Formula; Space group; Theory; Lowest ω_opt(Γ) (< 0 if imaginary) [cm-1]
ScInN2; P3m1, no. 156; GGA-PBE; 120.6